Calculated properties

interface of La₀.₅Bi₀.₅GaO₃ with YScO₃, strained to La₀.₅Bi₀.₅GaO₃ (001)
functional: a dielectric-dependent hybrid + spin-orbit coupling
hole barrier from the first layer into the second: 0.674 eV
calculated first layer's gap: 4.082 eV
calculated second layer's gap: 6.870 eV

interface of PbHfO₃ with Ba₀.₅Sr₀.₅HfO₃, strained to PbHfO₃ (001)
functional: a dielectric-dependent hybrid + spin-orbit coupling
hole barrier from the first layer into the second: 1.127 eV
calculated first layer's gap: 3.484 eV
calculated second layer's gap: 5.985 eV

LaGaO3/LaAl0.75Y0.25O3 on LaGaO3(001)
functional: a dielectric-dependent hybrid + spin-orbit coupling
hole barrier from the first layer into the second: -0.0395 eV
calculated first layer's gap: 5.82 eV
calculated second layer's gap: 6.36 eV

interface of GaN with Al₀.₇₅Ga₀.₂₅N, strained to Al₀.₃₁₂₅Ga₀.₆₈₇₅N (0001)
functional: HSE06 + spin-orbit coupling
remark: this method failed a lab check: barrier for holes
hole barrier from the first layer into the second: 0.526 eV